Calculated properties

## YB4 (P4/mbm), electrons
r²SCAN + spin-orbit coupling results
remark: The undoped crystal's own electrons and holes change the coefficient by 10 μV/K or more up to 10²¹ per cm³ at 300 K, up to 10²¹ at 600 K and up to 10²¹ at 900 K, and the second set's often at heavier doping and lower temperature too. Those values, of which some even have their sign reversed, hang on the overlap, and on giving electrons and holes the same relaxation time. r2SCAN can close a real gap. HSE06 gives these bands no gap
maximum PF/τ at 300 K: 0.15 ×10¹⁰ W/(m K² s)
maximum PF/τ at 600 K: 0.78 ×10¹⁰ W/(m K² s)
maximum PF/τ at 900 K: 1.5 ×10¹⁰ W/(m K² s)

## tetragonal MgCdGe2P4 (I-4), mobile electrons
HSE06 + spin-orbit coupling results
maximum S²σ/τ at 300 K for abs(S) ≥ 100 μV/K: 18 ×10¹⁰ W/(m K² s)

## monoclinic Ca2LaAgSe4 (P2/m), mobile electrons
HSE06 + spin-orbit coupling results
maximum PF/τ at 300 K: 7.7 ×10¹⁰ W/(m K² s)
maximum PF/τ at 600 K: 18 ×10¹⁰ W/(m K² s)
maximum PF/τ at 900 K: 27 ×10¹⁰ W/(m K² s)

## Ba2HoTaO6 (I4/m), electrons
r²SCAN + spin-orbit coupling results
maximum PF/τ at 300 K: 20 ×10¹⁰ W/(m K² s)
maximum PF/τ at 600 K: 54 ×10¹⁰ W/(m K² s)
maximum PF/τ at 900 K: 87 ×10¹⁰ W/(m K² s)

## orthorhombic Ca2Ga2O5 (Ima2), mobile electrons
r²SCAN + spin-orbit coupling results
maximum PF/τ at 300 K: 2.4 ×10¹⁰ W/(m K² s)
maximum PF/τ at 600 K: 6.6 ×10¹⁰ W/(m K² s)
maximum PF/τ at 900 K: 12 ×10¹⁰ W/(m K² s)

## monoclinic ordered Hg0.5Zn0.5Te (Cm), mobile holes (h⁺)
HSE06 + spin-orbit coupling results
maximum PF/τ at 300 K: 4.5 ×10¹⁰ W/(m K² s)
maximum PF/τ at 600 K: 15 ×10¹⁰ W/(m K² s)
maximum PF/τ at 900 K: 29 ×10¹⁰ W/(m K² s)

## cubic Si3As4 (P-43m), mobile electrons
r²SCAN + spin-orbit coupling results
remark: The undoped crystal's own electrons and holes change the coefficient by 10 μV/K or more up to 10¹⁸ per cm³ at 600 K and up to 10¹⁹ at 900 K, and the second set's often at heavier doping and lower temperature too. Those values hang on the gap, and on giving electrons and holes the same relaxation time. r2SCAN usually makes a gap too narrow. HSE06 gives these bands a gap of 0.92 eV
maximum PF/τ at 300 K: 7.6 ×10¹⁰ W/(m K² s)
maximum PF/τ at 600 K: 21 ×10¹⁰ W/(m K² s)
maximum PF/τ at 900 K: 41 ×10¹⁰ W/(m K² s)

## orthorhombic CsH2AsO4 (caesium dihydrogen arsenate) (Fdd2), mobile holes (h⁺)
HSE06 + spin-orbit coupling results
remark: The holes are so heavy that they may hop rather than move in bands, which the calculation assumes
maximum PF/τ at 300 K: 6.3 ×10¹⁰ W/(m K² s)
maximum PF/τ at 600 K: 7.0 ×10¹⁰ W/(m K² s)
maximum PF/τ at 900 K: 6.6 ×10¹⁰ W/(m K² s)

## BaMg2P2 (P-3m1), electrons
r²SCAN + spin-orbit coupling results
maximum PF/τ at 300 K: 15 ×10¹⁰ W/(m K² s)
maximum PF/τ at 600 K: 40 ×10¹⁰ W/(m K² s)
maximum PF/τ at 900 K: 66 ×10¹⁰ W/(m K² s)

## Y3CuSiS7 (P63), electrons
r²SCAN + spin-orbit coupling results
maximum PF/τ at 300 K: 6.5 ×10¹⁰ W/(m K² s)
maximum PF/τ at 600 K: 13 ×10¹⁰ W/(m K² s)
maximum PF/τ at 900 K: 17 ×10¹⁰ W/(m K² s)

## monoclinic CaZnAs (C2/m), mobile holes (h⁺)
HSE06 + spin-orbit coupling results
maximum S²σ/τ at 300 K for abs(S) ≥ 100 μV/K: 5.3 ×10¹⁰ W/(m K² s)
maximum S²σ/τ at 600 K for abs(S) ≥ 100 μV/K: 18 ×10¹⁰ W/(m K² s)

## cubic PtIn6Si2O9 (Fm-3m), mobile holes (h⁺)
HSE06 + spin-orbit coupling results
maximum PF/τ at 300 K: 16 ×10¹⁰ W/(m K² s)
maximum PF/τ at 600 K: 15 ×10¹⁰ W/(m K² s)
maximum PF/τ at 900 K: 16 ×10¹⁰ W/(m K² s)

## monoclinic Na5Hf2F13 (C2/m), mobile holes (h⁺)
r²SCAN + spin-orbit coupling results
remark: The holes are so heavy that they may hop rather than move in bands, which the calculation assumes
maximum PF/τ at 300 K: 16 ×10¹⁰ W/(m K² s)
maximum PF/τ at 600 K: 17 ×10¹⁰ W/(m K² s)
maximum PF/τ at 900 K: 17 ×10¹⁰ W/(m K² s)

## rhombohedral ordered Cd0.2Zn0.8Se (R3m), mobile holes (h⁺)
r²SCAN + spin-orbit coupling results
maximum PF/τ at 300 K: 2.6 ×10¹⁰ W/(m K² s)
maximum PF/τ at 600 K: 8.1 ×10¹⁰ W/(m K² s)

## CuAu-type copper indium selenide, mobile holes (h⁺)
r²SCAN + spin-orbit coupling results
remark: The undoped crystal's own electrons and holes change the coefficient by 10 μV/K or more up to 10¹⁹ per cm³ at 300 K, up to 10²⁰ at 600 K and up to 10²⁰ at 900 K, and the second set's often at heavier doping and lower temperature too. Those values, of which some even have their sign reversed, hang on the gap, and on giving electrons and holes the same relaxation time. r2SCAN usually makes a gap too narrow
maximum PF/τ at 300 K: 13 ×10¹⁰ W/(m K² s)
maximum PF/τ at 600 K: 39 ×10¹⁰ W/(m K² s)
maximum PF/τ at 900 K: 68 ×10¹⁰ W/(m K² s)

## ZnSnAs2 (P-4m2), holes
r²SCAN + spin-orbit coupling results
remark: The undoped crystal's own electrons and holes change the coefficient by 10 μV/K or more up to 10¹⁸ per cm³ at 300 K, up to 10¹⁹ at 600 K and up to 10²⁰ at 900 K, and the second set's often at heavier doping and lower temperature too. Those values, of which some even have their sign reversed, hang on the gap, and on giving electrons and holes the same relaxation time. r2SCAN usually makes a gap too narrow. HSE06 gives these bands a gap of 0.42 eV
maximum S²σ/τ at 300 K for abs(S) ≥ 100 μV/K: 6.0 ×10¹⁰ W/(m K² s)
maximum S²σ/τ at 600 K for abs(S) ≥ 100 μV/K: 28 ×10¹⁰ W/(m K² s)

## defect chalcopyrite magnesium gallium selenide, mobile electrons
HSE06 + spin-orbit coupling results
maximum S²σ/τ at 600 K for abs(S) ≥ 100 μV/K: 4.9 ×10¹⁰ W/(m K² s)
maximum S²σ/τ at 900 K for abs(S) ≥ 100 μV/K: 9.9 ×10¹⁰ W/(m K² s)

## rhombohedral ordered Sr0.5Ca0.5S (R-3m), mobile electrons
HSE06 + spin-orbit coupling results
maximum PF/τ at 300 K: 10 ×10¹⁰ W/(m K² s)
maximum PF/τ at 600 K: 29 ×10¹⁰ W/(m K² s)
maximum PF/τ at 900 K: 52 ×10¹⁰ W/(m K² s)

## orthorhombic Zn(OH)F (zinc hydroxide fluoride) (Pnma), mobile electrons
r²SCAN + spin-orbit coupling results
maximum PF/τ at 300 K: 2.7 ×10¹⁰ W/(m K² s)
maximum PF/τ at 600 K: 7.5 ×10¹⁰ W/(m K² s)
maximum PF/τ at 900 K: 14 ×10¹⁰ W/(m K² s)

## orthorhombic CaMgSn (Pnma), mobile electrons
r²SCAN + spin-orbit coupling results
remark: The undoped crystal's own electrons and holes change the coefficient by 10 μV/K or more up to 10²⁰ per cm³ at 300 K, up to 10²⁰ at 600 K and up to 10²⁰ at 900 K, and the second set's often at heavier doping and lower temperature too. Those values hang on the overlap, and on giving electrons and holes the same relaxation time. r2SCAN can close a real gap. HSE06 gives these bands no gap
maximum PF/τ at 300 K: 13 ×10¹⁰ W/(m K² s)
maximum PF/τ at 600 K: 36 ×10¹⁰ W/(m K² s)
maximum PF/τ at 900 K: 58 ×10¹⁰ W/(m K² s)

## Sr2NbO3N (Cmcm), holes
r²SCAN + spin-orbit coupling results
remark: The undoped crystal's own electrons and holes change the coefficient by 10 μV/K or more up to 10¹⁸ per cm³ at 900 K, and the second set's often at heavier doping and lower temperature too. Those values hang on the gap, and on giving electrons and holes the same relaxation time. r2SCAN usually makes a gap too narrow. HSE06 gives these bands a gap of 1.52 eV
maximum PF/τ at 300 K: 10 ×10¹⁰ W/(m K² s)
maximum PF/τ at 600 K: 18 ×10¹⁰ W/(m K² s)
maximum PF/τ at 900 K: 26 ×10¹⁰ W/(m K² s)

## tetragonal VBO4 (I-4), mobile electrons
r²SCAN + spin-orbit coupling results
remark: The electrons are so heavy that they may hop rather than move in bands, which the calculation assumes
maximum PF/τ at 300 K: 19 ×10¹⁰ W/(m K² s)
maximum PF/τ at 600 K: 19 ×10¹⁰ W/(m K² s)
maximum PF/τ at 900 K: 17 ×10¹⁰ W/(m K² s)

## Sr2CaMoO6 (P21/c), holes
r²SCAN + spin-orbit coupling results
remark: The holes are so heavy that they may hop rather than move in bands, which the calculation assumes
maximum PF/τ at 300 K: 10 ×10¹⁰ W/(m K² s)
maximum PF/τ at 600 K: 11 ×10¹⁰ W/(m K² s)
maximum PF/τ at 900 K: 13 ×10¹⁰ W/(m K² s)

## monoclinic ordered Hf0.5Ti0.5S2 (C2/m), mobile electrons
r²SCAN + spin-orbit coupling results
remark: The undoped crystal's own electrons and holes change the coefficient by 10 μV/K or more up to 10¹⁹ per cm³ at 600 K and up to 10²⁰ at 900 K, and the second set's often at heavier doping and lower temperature too. Those values, of which some even have their sign reversed, hang on the gap, and on giving electrons and holes the same relaxation time. r2SCAN usually makes a gap too narrow. HSE06 gives these bands a gap of 1.09 eV
maximum PF/τ at 300 K: 19 ×10¹⁰ W/(m K² s)
maximum PF/τ at 600 K: 51 ×10¹⁰ W/(m K² s)
maximum PF/τ at 900 K: 77 ×10¹⁰ W/(m K² s)

## monoclinic barium bismuth oxide (C2/m), mobile electrons
r²SCAN + spin-orbit coupling results
remark: The undoped crystal's own electrons and holes change the coefficient by 10 μV/K or more up to 10¹⁸ per cm³ at 300 K, up to 10¹⁹ at 600 K and up to 10²⁰ at 900 K, and the second set's often at heavier doping and lower temperature too. Those values hang on the gap, and on giving electrons and holes the same relaxation time. r2SCAN usually makes a gap too narrow. HSE06 gives these bands a gap of 0.59 eV
maximum PF/τ at 300 K: 6.3 ×10¹⁰ W/(m K² s)
maximum PF/τ at 600 K: 22 ×10¹⁰ W/(m K² s)
maximum PF/τ at 900 K: 41 ×10¹⁰ W/(m K² s)

## orthorhombic CsZn2HP2O8 (Cmce), mobile holes (h⁺)
r²SCAN + spin-orbit coupling results
remark: The holes are so heavy that they may hop rather than move in bands, which the calculation assumes
maximum PF/τ at 300 K: 7.3 ×10¹⁰ W/(m K² s)
maximum PF/τ at 600 K: 9.6 ×10¹⁰ W/(m K² s)
maximum PF/τ at 900 K: 9.6 ×10¹⁰ W/(m K² s)

## tetragonal Ca4BiSbO (I4mm), mobile holes (h⁺)
HSE06 + spin-orbit coupling results
maximum S²σ/τ at 300 K for abs(S) ≥ 100 μV/K: 4.0 ×10¹⁰ W/(m K² s)

## BiSb3Te6 (Cm), electrons
HSE06 + spin-orbit coupling results
maximum S²σ/τ at 600 K for abs(S) ≥ 100 μV/K: 11 ×10¹⁰ W/(m K² s)
maximum S²σ/τ at 900 K for abs(S) ≥ 100 μV/K: 16 ×10¹⁰ W/(m K² s)

## Ca2SiB2O7 (P-421m), electrons
HSE06 + spin-orbit coupling results
maximum PF/τ at 300 K: 3.1 ×10¹⁰ W/(m K² s)
maximum PF/τ at 600 K: 8.4 ×10¹⁰ W/(m K² s)
maximum PF/τ at 900 K: 14 ×10¹⁰ W/(m K² s)

## cubic Ba2TiSnO6 (Fm-3m), mobile holes (h⁺)
HSE06 + spin-orbit coupling results
maximum PF/τ at 300 K: 35 ×10¹⁰ W/(m K² s)
maximum PF/τ at 600 K: 64 ×10¹⁰ W/(m K² s)
maximum PF/τ at 900 K: 84 ×10¹⁰ W/(m K² s)

## CuPtAsS2 (Cmc21), electrons
r²SCAN + spin-orbit coupling results
remark: The undoped crystal's own electrons and holes change the coefficient by 10 μV/K or more up to 10²⁰ per cm³ at 300 K, up to 10²⁰ at 600 K and up to 10²¹ at 900 K, and the second set's often at heavier doping and lower temperature too. Those values hang on the overlap, and on giving electrons and holes the same relaxation time. r2SCAN can close a real gap. HSE06 gives these bands a gap of 0.43 eV
maximum PF/τ at 300 K: 12 ×10¹⁰ W/(m K² s)
maximum PF/τ at 600 K: 32 ×10¹⁰ W/(m K² s)
maximum PF/τ at 900 K: 46 ×10¹⁰ W/(m K² s)

## BiZnO2F (P4mm), holes
r²SCAN + spin-orbit coupling results
maximum PF/τ at 300 K: 12 ×10¹⁰ W/(m K² s)
maximum PF/τ at 600 K: 22 ×10¹⁰ W/(m K² s)
maximum PF/τ at 900 K: 33 ×10¹⁰ W/(m K² s)